dichromium carbide (space group Pnnm, #58) by r2SCAN meta-GGA => absorption of a small sphere in water (400 to 700 nm) 12 μm²/μm³, absorption of a small sphere in water (700 to 1350 nm) 3.3 μm²/μm³
glassy In25.5Ge8.6Zn5.1O60.7 by r2SCAN+rVV10 (remark: a learned potential made the glass) => harmonic heat capacity (100 K) 0.179 J/(g K), harmonic heat capacity (150 K) 0.259 J/(g K), harmonic heat capacity (200 K) 0.319 J/(g K), harmonic heat capacity (250 K) 0.364 J/(g K), harmonic heat capacity (300 K) 0.396 J/(g K), harmonic heat capacity (400 K) 0.438 J/(g K)
CdCN2 (space group I-42d) by r2SCAN meta-GGA => lowest optical phonon at the zone centre (negative if imaginary) 24.89 cm⁻¹, mean electronic relative permittivity 3.297, long-wavelength refractive index (mean over directions) 1.816, birefringence (extraordinary less ordinary index) 0.383
AlF3(10-14)/BeTe(110) by r2SCAN+rVV10 => work of separation 0.734 J/m², shortest distance across 1.57 Å, interface dipole 1.31 eV
yttrium platinum aluminum germanide (Y3PtAl3Ge2) (space group P-62m, #189) by r2SCAN meta-GGA => electrons per atom (filled shells, Y 4d) 2.2, band centre from the Fermi level (filled shells, Y 4d) -2.88 eV, electrons per atom (filled shells, Pt 5d) 8.9, band centre from the Fermi level (filled shells, Pt 5d) -4.58 eV, electrons per atom (filled shells, Al 3p) 2.2, band centre from the Fermi level (filled shells, Al 3p) -3.89 eV
LuCa2SbO6 (space group R-3, #148) by r2SCAN meta-GGA => formation energy -2.93 eV/atom
calcium magnesium palladium germanide (CaMgPd2Ge2) (space group P-3m1, #164) by r2SCAN meta-GGA => states at the Fermi level per eV per atom of its element (Ca 3d) 0.39, states at the Fermi level per eV per atom of its element (Pd 4d) 0.25, states at the Fermi level per eV per atom of its element (Ge 4s) 0.029, states at the Fermi level per eV per atom of its element (Ge 4p) 0.69
AlGaPAs (space group Pmm2, #25), +0.75% biaxial strain in the (100) plane by GGA-PBEsol => lowest optical phonon at the zone centre (negative if imaginary) 94.76 cm⁻¹, mean electronic relative permittivity 10.53, long-wavelength refractive index (mean over directions) 3.245
cobalt platinum nickel silicide (CoPtNi2Si4) (space group Pm, #6) by GFN1-xTB (tight binding) (remark: doubtful: it relaxed to a cell whose proportions differ from the given one's by over 8%) => bulk modulus 119 GPa
Ba2PmInS5 (space group Cmc21) by r2SCAN+rVV10 shifted to the HSE06 gap => refractive index at 589 nm (along a) 2.49, refractive index at 589 nm (along b) 2.44, refractive index at 589 nm (along c) 2.46
Ca-Hf-Pd compound CaHf2Pd3 (space group P4/mmm, #123) by r2SCAN meta-GGA => resistivity times mean free path along worst axis 23.2 ×10⁻¹⁶ Ω m²
zirconium tin antimonide (Zr5SnSb3) (space group P6_3/mcm, #193) by r2SCAN meta-GGA => formation energy -0.76 eV/atom
interface of In0.1875Al0.6875Ga0.125N with In0.0625Al0.625Ga0.3125N on GaN(10−10) by HSE06+SOC => electron barrier from the first layer into the second 0.260 eV, calculated first layer's gap 3.73 eV, calculated second layer's gap 3.99 eV
Ba2CaCrO6 (space group Fm-3m) by r2SCAN shifted to the HSE06 gap => refractive index at long wavelengths 2.54, electronic permittivity 6.47, refractive index at 589 nm 3.32, onset of direct absorption at 1 per μm 1.90 eV, calculated onset above band gap 0.25 eV, onset of direct absorption at 10 per μm 2.23 eV
Al3Sc(111) on CaF2(111) (fluorite structure) by r2SCAN+rVV10 with HSE06 band edges => electron barrier 2.82 eV
AlCuTeSe (space group Cc, #9) by r2SCAN meta-GGA => electron mass (at 6° from c) 0.14 m_e, electron mass (along b) 0.16 m_e, electron mass (at 6° from the normal to the bc plane) 0.16 m_e
Y-Ir-In compound Y2IrIn (space group P4/mmm, #123) by r2SCAN meta-GGA => states at the Fermi level per eV per atom of its element (Y 4d) 0.29, states at the Fermi level per eV per atom of its element (Ir 5d) 0.81, states at the Fermi level per eV per atom of its element (In 5s) 0.046, states at the Fermi level per eV per atom of its element (In 5p) 0.29
AgBiCuF6 (space group C2/c) by r2SCAN meta-GGA => distance to the next valence band of its spin 0.13 eV
Sc5Pd4Ag (space group P4/mmm) by r2SCAN meta-GGA => wavelength (dip in reflectance) 440 nm, reflectance (dip in reflectance) 22 %
Rb-Ga-Sn compound RbGaSn (space group P6_3/mmc, #194) by r2SCAN meta-GGA => formation energy -0.27 eV/atom
lithium scandium indium oxide (Li3ScIn2O6) (space group C2/m, #12) by r2SCAN meta-GGA => electron density of states mass 0.46 m_e, effective density of conduction states at 300 K 7.7e+18 per cm³, distance to the next conduction band 2.03 eV, hole mass 1.8 m_e, hole density of states mass 4.2 m_e, effective density of valence states at 300 K 2.2e+20 per cm³
Au-Zn compound Au2Zn (space group I4/mmm, #139) by r2SCAN meta-GGA => absorption of a small sphere in water (400 to 700 nm) 26 μm²/μm³, absorption of a small sphere in water (700 to 1350 nm) 0.97 μm²/μm³
sodium cadmium arsenide (NaCdAs) (space group Pnma, #62), Cd(Na) by HSE06 hybrid DFT => transition level above valence band (+1/0) 0.23 eV, transition level below conduction band (+1/0) 0.00 eV
Hf-Pd-In compound HfPd4In3 (space group I4/mmm, #139) by r2SCAN meta-GGA => absorption of a small sphere in water (400 to 700 nm) 18 μm²/μm³, absorption of a small sphere in water (700 to 1350 nm) 6.1 μm²/μm³
β-CdP2 (space group P43212), (103) surface, ending in P over Cd, from the bulk band edges by HSE06 hybrid DFT => surface electron affinity 3.50 eV
titanium zinc nitride (Ti2ZnN) (space group R-3m, #166), Ti 2p core level, reference: titanium, in space group 194 by r2SCAN meta-GGA => binding energy from the Fermi level 454.12 eV, binding energy shift 0.32 eV, initial state part of the shift 0.29 eV, screening part of the shift 0.02 eV
Ca2Ir3AuGa4 (space group P-4m2) by r2SCAN meta-GGA => states at Fermi level with spin-orbit coupling 0.38 per eV per atom
AgIn2SbTe2 (space group Cmc21), Sb on Te's site, in the growth that favours it most by r2SCAN+rVV10 with HSE06 band edges => formation energy with Fermi level in mid gap 0.13 eV
potassium iridium sulfide (KIrS2) (space group R-3m, #166), Va(Ir)⁰, 28-atom cell by r2SCAN meta-GGA => mean outward shift of the defect site's first shell of neighbours 0.243 Å, largest shift of a host atom 0.245 Å
Pd-Pt-Ga compound Pd6PtGa2 (space group Fmmm, #69) by r2SCAN meta-GGA => field gradient Vzz (Ga) 2.16 ×10²¹ V/m², field gradient's asymmetry (Ga) 0.71, quadrupole coupling size (Ga) 8.93 MHz, highest NQR line (Ga) 4.83 MHz
C16H20N10O8Zn (space group P-1) by r2SCAN+rVV10 shifted to the HSE06 gap => onset of direct absorption at 1 per μm 4.55 eV, calculated onset above band gap 0.04 eV, onset of direct absorption at 10 per μm 4.84 eV, direct absorption at 589 nm 0.00 per μm, efficiency of an ideal solar cell 0.5 μm thick by direct absorption 0.0 %
Ag-Zn-Ga compound Ag3ZnGa3 (space group P6_3/m, #176) by r2SCAN meta-GGA => field gradient Vzz (Ag) -2.50 ×10²¹ V/m², field gradient's asymmetry (Ag) 0.38, field gradient Vzz (Zn) 0.64 ×10²¹ V/m², field gradient's asymmetry (Zn) 0.00, quadrupole coupling size (Zn) 1.89 MHz, highest NQR line (Zn) 0.566 MHz